DFT results

| Compound | Space group | Theory | Remark | Result |
|---|---|---|---|---|
| Ta5Cr | P4/mmm | MACE-MPA-0 (machine-learned potential) | - | conventional cell volume 102.8 Å³; number of formula units Z 1; volume per atom 17.13 Å³ |
| SrY2BiSe6 | P-1 | DFT (r2SCAN) | - | conventional cell volume (Z = 8) 2468 Å³ |
| monoclinic gadolinium sesquioxide | C2/m, #12 | rigid-ion Morse (force field) | - | conventional cell volume 443.6 Å³; number of atoms in the cell 30; volume per atom 14.79 Å³ |
| PbAl2Sb2O7 | R32 | DFT (r2SCAN) | - | conventional cell volume (hexagonal axes, Z = 3) 586.8 Å³ |
| MnAgRb2Cl6 | I4/mmm, #139 | DFT (PBE) | - | conventional cell volume 548.8 Å³; number of formula units Z 2 |
| NiLaAs | I41md, #109 | r²SCAN+rVV10 | - | conventional cell volume (Z = 4) 243.6 Å³ |
| AlB2-type chromium diboride | P6/mmm, #191 | DFT (r2SCAN) | doubtful | conventional cell volume (Z = 1) 23.51 Å³ |
| ZrFe2Ba3O8 | P-3m1, #164 | r²SCAN+U | - | conventional cell volume (14 atoms) 224.3 Å³ |
| TaAu3 | Pmmm | DFT (PBEsol) | - | conventional cell volume 68.16 Å³; number of formula units Z 1 |
| copper(II) metavanadate (CuV2O6) | Pbam, #55 | r²SCAN+U+rVV10 | - | conventional cell volume 448.6 Å³; number of atoms in the cell 36 |
| GaAuSeTe | P-6m2, #187 | r²SCAN+D3(BJ) | - | conventional cell volume 225.9 Å³; number of atoms in the cell 8 |
| Pd5Co | Amm2, #38 | PET-OMat-S (machine-learned potential) | - | conventional cell volume 177.1 Å³; number of formula units Z 2 |
| Pd2SrGeP | I4mm, #107 | DFT (r2SCAN) | - | conventional cell volume 187.4 Å³; number of formula units Z 2 |
| InScTe3 | R3m, #160 | DFT (r2SCAN) | - | conventional cell volume (hexagonal axes, Z = 3) 519.1 Å³; volume per atom 34.61 Å³ |
| ZnBa4Si3 | Amm2, #38 | DFT (r2SCAN) | - | conventional cell volume 529.3 Å³; number of atoms in the cell 16 |
| Zn2Au2Ba | I4/mmm, #139 | hybrid DFT (HSE06) | - | conventional cell volume 234.0 Å³; number of atoms in the cell 10 |
| RhNi6AgAl8 | Cmmm | DFT (PBEsol) | - | conventional cell volume (32 atoms) 396.8 Å³ |
| TiCaH4 | R-3m, #166 | DFT (PBEsol) | - | conventional cell volume (hexagonal axes, Z = 3) 164.7 Å³ |
| ordered Na0.5Li0.5ZnGaSi3S3 | C2/m, #12 | r²SCAN+rVV10 | - | conventional cell volume 1480 Å³; number of atoms in the cell 72 |
| tetragonal strontium acetylide | - | DFT (r2SCAN) | - | conventional cell volume (6 atoms) 114.5 Å³ |
| ScLa2 | Immm, #71 | DFT (PBEsol) | - | conventional cell volume 180.9 Å³; number of formula units Z 2 |
| C8H8BNF2 | P21, #4 | r²SCAN+D4 | - | conventional cell volume 374.0 Å³; number of atoms in the cell 40; volume per atom 9.350 Å³ |
| Al4Cu2Ag | Fmm2, #42 | HSE12s | - | conventional cell volume 423.4 Å³; number of atoms in the cell 28 |
| Ga2In2STe2Se | Pm, #6 | HSE06+D3(BJ) | - | conventional cell volume 222.4 Å³; number of formula units Z 1 |
| zinc-blende CdSe | F-43m | hybrid DFT (HSE06) | - | conventional cell volume 232.1 Å³; number of formula units Z 4 |
| HfLaN2 | R-3m, #166 | SCAN+rVV10 | - | conventional cell volume (hexagonal axes, Z = 3) 168.4 Å³ |
| TbInO3 | P63cm | PBE0 | - | conventional cell volume (30 atoms) 422.7 Å³ |
| SnPt5Si | P4/mmm, #123 | DFT (r2SCAN) | - | conventional cell volume 111.4 Å³; number of atoms in the cell 7 |
| defect chalcopyrite CdGa2Se4 | I-4 | MACE-MPA-0 (machine-learned potential) | - | conventional cell volume (14 atoms) 381.9 Å³; volume per atom 27.28 Å³ |
| TiYF6 | Fm-3m, #225 | DFT-LDA | - | conventional cell volume 543.1 Å³; number of atoms in the cell 32 |
| KBBF (Be2KBO3F2) | - | DFT (PBE) | - | conventional cell volume (hexagonal axes, 27 atoms) 335.6 Å³; volume per atom 12.43 Å³ |
| Zn2Ni3Ba | P6/mmm, #191 | LAK | - | conventional cell volume 103.4 Å³; number of formula units Z 1 |